Formula, Space group, Theory, Remark, Result
orthorhombic ordered CdTe0.75S0.25, "Amm2, No. 38", HSE06, doubtful: two programs disagree under PBEsol, cell volume 549.6 Å³; number of atoms in the cell 16; volume per atom 34.35 Å³
hexagonal NiP, "P63/mmc, No. 194", PBE, -, cell volume (Z = 2) 50.34 Å³